First-principles data

Q: What does HSE06 give for Ga3In2As4Sb (Imm2)?
A: The volume of the conventional unit cell is 525.4 Å³ and the number of formula units Z is 2.

Task: estimate the PBE result for cesium bismuth niobium oxide (CsBiNb2O7) (P4/mmm).
Answer: volume of the conventional unit cell (Z = 1) 176.6 Å³

Q: What does GFN1-xTB (tight binding) give for Sn3Si (Pmma)?
A: The cell volume (8 atoms) is 245.2 Å³ and the volume per atom is 30.65 Å³.

Task: estimate the PET-OMat-S (machine-learned potential) result for LuPO4 (P6222).
Answer: unit cell volume (18 atoms) 247.2 Å³

Task: estimate the PBEsol result for magnesium cadmium selenide (MgCdSe2) (P4/mmm).
Answer: unit cell volume 85.89 Å³ and number of formula units Z 1

Q: What does r²SCAN give for Zn4S3Se (P3m1)?
A: The unit-cell volume is 162.8 Å³ and the number of atoms in the cell is 8.

Task: estimate the PET-OMat-S (machine-learned potential) result for yttrium cobalt iron germanide (YCoFeGe2) (I-4m2).
Answer: unit-cell volume (10 atoms) 160.1 Å³ and volume per atom 16.01 Å³

Task: estimate the PBE result for Na4MgTe2Cl2 (I4/mmm).
Answer: volume of the conventional unit cell 475.3 Å³, number of atoms in the cell 18 and volume per atom 26.41 Å³

Q: What does r2SCAN+rVV10 give for AcOI (P4/nmm)?
A: The volume of the conventional unit cell is 167.0 Å³ and the number of formula units Z is 2.

Q: What does r²SCAN give for the Zr-Fe-Al compound ZrFeAl (Cmcm)?
A: The unit cell volume (Z = 8) is 389.0 Å³.

Q: What does HISS give for the Ta-Nb-Au-In compound TaNb2Au6In3 (Cmmm)?
A: The unit cell volume (24 atoms) is 438.3 Å³ and the volume per atom is 18.26 Å³.

Task: estimate the r²SCAN result for Y4CNS2 (P2/m).
Answer: conventional cell volume 146.6 Å³ and number of atoms in the cell 8

Q: What does LDA give for Zn3SeTe2 (P3m1)?
A: The unit cell volume (Z = 1) is 149.6 Å³.

Task: estimate the r2SCAN+rVV10 result for lithium barium platinum chloride (Li2BaPtCl8) (P-1).
Answer: cell volume 286.8 Å³ and number of atoms in the cell 12

Q: What does r²SCAN give for YSiS (P3m1)?
A: The unit cell volume (Z = 16) is 1001 Å³.

Q: What does PET-OMat-S (machine-learned potential) give for ZrTi3Si2Ge2 (Pmm2)?
A: The conventional cell volume is 131.3 Å³ and the number of atoms in the cell is 8.

Q: What does r2SCAN+rVV10 give for sodium bismuth mercury selenide (NaBiHg4Se3) (P-43m)?
A: The unit cell volume is 269.4 Å³, the number of formula units Z is 1 and the volume per atom is 29.93 Å³.

Q: What does PET-OMat-S (machine-learned potential) give for the Sc-Zn-Pb compound Sc2ZnPb (P4/mmm)?
A: The cell volume is 86.74 Å³ and the number of formula units Z is 1.

Task: estimate the PBE result for Cs2ScInF6 (Fm-3m).
Answer: volume of the conventional unit cell 847.1 Å³, number of formula units Z 4 and volume per atom 21.18 Å³

Q: What does PET-OMat-S (machine-learned potential) give for platinum boride (PtB) (P63/mmc)?
A: The cell volume is 44.20 Å³ and the number of atoms in the cell is 4.

Q: What does HSE06 give for barium strontium titanium oxide (BaSrTiO4) (P4/nmm)?
A: The unit cell volume (Z = 2) is 200.8 Å³.

Q: What does HSE06 give for the Y-Sc-Hf-Ir compound YSc2Hf3Ir6 (Immm)?
A: The volume of the conventional unit cell is 418.7 Å³ and the number of atoms in the cell is 24.

Q: What does r²SCAN give for barium gadolinium nickel oxide (BaGd2NiO5) (Immm)?
A: The cell volume (Z = 2) is 252.9 Å³ and the volume per atom is 14.05 Å³.

Task: estimate the r²SCAN result for La2P4O13 (C2221).
Answer: unit cell volume 1176 Å³, number of formula units Z 4 and volume per atom 15.47 Å³